Calculated properties

Q: What does r²SCAN give for IrRhAlO6 (P-31c, trigonal)?
A: The net magnetic moment is 0.3 μB per atom.

Q: What does r²SCAN give for Pt3Fe (Cmmm, orthorhombic)?
A: The net magnetic moment is 1.1 μB per atom.
Measurements on Pt3Fe (disordered fcc, Fm-3m) find a saturation moment per atom of 1 μB (disordered by cold working, low temperature).

Task: estimate the r2SCAN+U result for CaWBO5 (C2/c).
Answer: net magnetic moment 0.0 μB per atom

Q: What does r²SCAN give for CeGdS3 (Pnma)?
A: The net magnetic moment is 0.2 μB per atom.

Q: What does r2SCAN+rVV10 give for Sc2CI2 (P-3c1, trigonal)?
A: The net magnetic moment is 0.0 μB per atom.

Q: What does r²SCAN give for GaNiFe2N (P4/mmm, tetragonal)?
A: The net magnetic moment is 0.0 μB per atom.

Task: estimate the r²SCAN result for Ir5FeW4 (P4/mmm, tetragonal).
Answer: net magnetic moment 0.0 μB per atom

Task: estimate the r²SCAN result for RaNb7O9 (P4/mmm).
Answer: net magnetic moment 0.0 μB per atom

Q: What does r²SCAN give for Ni2CeLaGe4 (Amm2, orthorhombic)?
A: The net magnetic moment is 0.0 μB per atom.

Q: What does HSE06+D3 give for AuZnCuGeTe4 (I-4, tetragonal)?
A: The net magnetic moment is 0.0 μB per atom.

Task: estimate the r2SCAN+U+rVV10 result for NiCdCl4 (C2/m, monoclinic).
Answer: net magnetic moment 0.0 μB per atom

Task: estimate the r2SCAN+rVV10 result for Fe2PtAl3 (P4/mmm) (-1% uniaxial strain along [100]).
Answer: net magnetic moment 0.1 μB per atom